Computed values

We ran r2SCAN+U+rVV10 on TlIn₂TiI₆ in P1 and found that its hole effective density of states (Nv) at 300 K is 1.9e+20 cm^-3, its splitting between the top valence band and the next same-spin band is 0.08 eV and its energy separation between the spin-up and spin-down valence-band maxima is 0.12 eV. We ran r2SCAN+rVV10 on C<sub>24</sub>H<sub>32</sub>FeN<sub>2</sub>O<sub>10</sub> in P-1 and found that its hole effective density of states (Nv) at 300 K is 5.1e+20 cm^-3, its splitting between the top valence band and the next same-spin band is 2.26 eV and its energy separation between the spin-up and spin-down valence-band maxima is 1.50 eV. We ran r2SCAN+rVV10 on Rb<sub>2</sub>CaUS<sub>4</sub> in P2/m and found that its hole effective density of states (Nv) at 300 K is 1.2e+20 cm^-3, its splitting between the top valence band and the next same-spin band is 0.39 eV and its energy separation between the spin-up and spin-down valence-band maxima is 1.60 eV. We ran DFT (r2SCAN) on Ag<sub>2</sub>CuHF<sub>6</sub> in Pmn2<sub>1</sub> and found that its hole effective density of states (Nv) at 300 K is 5e+20 cm^-3, its splitting between the top valence band and the next same-spin band is 0.00 eV and its energy separation between the spin-up and spin-down valence-band maxima is 0.18 eV. When V<sub>6</sub>O<sub>7</sub>F<sub>5</sub> in P1 is calculated with r2SCAN+U, the hole effective density of states (Nv) at 300 K is 1.9e+20 cm^-3, the splitting between the top valence band and the next same-spin band is 0.17 eV and the energy separation between the spin-up and spin-down valence-band maxima is 2.13 eV. We ran r2SCAN+rVV10 on Na<sub>2</sub>CeNp<sub>2</sub>S<sub>6</sub> in C2/m and found that its hole effective density of states (Nv) at 300 K is 6.5e+20 cm^-3, its splitting between the top valence band and the next same-spin band is 0.00 eV and its energy separation between the spin-up and spin-down valence-band maxima is 1.67 eV. When Ba<sub>2</sub>NiUO<sub>6</sub> in Fm-3m is calculated with r2SCAN+U, the hole effective density of states (Nv) at 300 K is 4.7e+20 cm^-3, the splitting between the top valence band and the next same-spin band is 0.00 eV and the energy separation between the spin-up and spin-down valence-band maxima is 0.64 eV.